Computed values

Q: What does DFT-r2SCAN give for Ho2Cu(SO4)2(TeO3)2 (P-1) (at 600 K)?
A: The lattice thermal conductivity within one 100 nm grain (a) is 1.4 W/(m K), the lattice thermal conductivity within one 100 nm grain (b) is 0.97 W/(m K) and the lattice thermal conductivity within one 100 nm grain (c) is 1.0 W/(m K).

Task: estimate the DFT-r2SCAN result for Al3Au2Y2 (No. 12) (remark: metallic, and in good metals electrons carry most of the heat).
Answer: bulk over shear modulus 1.80, longitudinal sound speed 4.80 km/s, transverse sound speed 2.71 km/s, mean sound speed 3.02 km/s, Debye temperature 330 K and minimum lattice thermal conductivity 0.77 W/(m K)

Task: estimate the r²SCAN+U result for Mn3CoLa4O12 (No. 2).
Answer: states at the Fermi level 0.017 per eV per atom

Task: estimate the DFT-r2SCAN result for RbGeP (R3m).
Answer: lowest optical phonon at the zone centre (negative if imaginary) 72.98 cm⁻¹, mean lattice thermal conductivity at 300 K 4.211 W/(m K), lattice thermal conductivity across the c axis at 300 K 5.082 W/(m K), lattice thermal conductivity along the c axis at 300 K 2.469 W/(m K) and mean lattice thermal conductivity at 300 K with a single isotope of each element 4.375 W/(m K)

Q: What does r²SCAN+rVV10 with HSE06 band edges give for a Sb-on-S antisite defect (Sb_S) in antimony sulfide (No. 12) (4i, frac. coords. 0.13 0 1.07, growth conditions minimizing the defect's E_form) (remark: further charges may be stable)?
A: The formation energy with Fermi level at valence band top (charge +1) is 0.05 eV, the formation energy with Fermi level at valence band top (charge 0) is 0.97 eV and the formation energy with Fermi level at valence band top (charge -1) is 1.69 eV.

Task: estimate the r²SCAN with HSE06 band edges result for an O vacancy defect (Vac_O) in calcium scandate (No. 63) (4c site (0, 0.45, 0.25)) (remark: further charges may be stable).
Answer: unpaired electrons (charge +2) 0.00, unpaired electrons (charge +1) 1 and unpaired electrons (charge 0) 0.00

Q: What does DFT-r2SCAN give for Al8LaCa3 (No. 156)?
A: The nearest neighbours (Al–Al) is 2.79 Å, the nearest neighbours (Ca–Al) is 3.30 Å and the nearest neighbours (La–Al) is 3.31 Å.

Q: What does DFT-r2SCAN give for InIr2Y5 (No. 140)?
A: The nearest neighbours (Y–Ir) is 2.85 Å and the nearest neighbours (Y–In) is 3.33 Å.

Q: What does DFT-r2SCAN give for Ga5Ag12Sr2 (No. 166)?
A: The reflectance (450 nm) is 64 %, the reflectance (550 nm) is 75 %, the reflectance (633 nm) is 77 % and the reflectance (650 nm) is 78 %.

Task: estimate the rVV10 result for a P dopant on a Te site (P_Te) (site 2 of 2) in Mo2WSe2Te4 (No. 187) (1 of 16 replaced).
Answer: substitution energy 0.32 eV

Task: estimate the r²SCAN+rVV10 result for Y8BTe4Se3 (R-3m).
Answer: interband ε2 (0.5 eV) 37, interband ε2 (0.75 eV) 20, interband ε2 (1 eV) 13, interband ε2 (1.25 eV) 8.7, interband ε2 (1.5 eV) 11 and interband ε2 (2 eV) 6.5

Task: estimate the DD-RSH-CAM+SOC result for Cs5HF4 (No. 12).
Answer: computed band gap 6.80 eV

Q: What does DFT-HSE06 give for AmCa2SbO6 (No. 7)?
A: The computed band gap is 3.28 eV.

Q: What does DFT-r2SCAN give for TaV3N (No. 221)?
A: The energy of formation is -0.54 eV/atom.

Task: estimate the DFT-r2SCAN result for CaCuGa2Al (I-4m2).
Answer: plasma frequency 5.60 eV, rms Fermi velocity 7.78 ×10⁵ m/s, resistivity times mean free path 13.0 ×10⁻¹⁶ Ω m², lowest plasma frequency 5.04 eV, highest plasma frequency 5.86 eV and resistivity times mean free path along best axis 12.3 ×10⁻¹⁶ Ω m²

Task: estimate the rVV10 result for PbC2N2S2 (No. 2).
Answer: computed smallest direct gap 2.831 eV

Q: What does DFT-r2SCAN give for V2MgAg2BaO8 (No. 147)?
A: The mean Bader charge (Ag) is 0.68 e, the mean Bader charge (Ba) is 1.66 e, the mean Bader charge (Mg) is 1.77 e, the mean Bader charge (V) is 2.22 e and the mean Bader charge (O) is -1.16 e.

Q: What does DFT-r2SCAN give for Ag2CaGeS3Se (No. 4) (keeping the SrAg2GeS3Se lattice)?
A: The mean electron mass is 0.49 m_e.

Q: What does DFT-HSE06 give for Na3TmBi2S6 (C2/m) (remark: 4f levels left out)?
A: The computed least direct gap is 2.92 eV.

Task: estimate the r²SCAN+rVV10 result for Mg5SeS4 (No. 166).
Answer: energy of formation -1.65 eV/atom

Task: estimate the DFT-r2SCAN result for the (102) face of AlAuTe2 (No. 122).
Answer: surface energy 0.24 J/m2

Task: estimate the DFT-r2SCAN result for AgMgCa (No. 189).
Answer: states at the Fermi level 0.52 per eV per atom

Q: What does DFT-r2SCAN give for AlB2N3 (P3m1)?
A: The lowest optical phonon at the zone centre (negative if imaginary) is 246.4 cm⁻¹, the mean lattice thermal conductivity at 300 K is 103.8 W/(m K), the lattice thermal conductivity across the c axis at 300 K is 113.6 W/(m K), the lattice thermal conductivity along the c axis at 300 K is 84.22 W/(m K) and the mean lattice thermal conductivity at 300 K with a single isotope of each element is 110.2 W/(m K).

Task: estimate the r²SCAN with HSE06 band edges result for largely disordered CaRu on amorphous ZrO2 with 2 O/nm² between them (remark: a learned potential made the glass; doubtful).
Answer: hole barrier 4.33 eV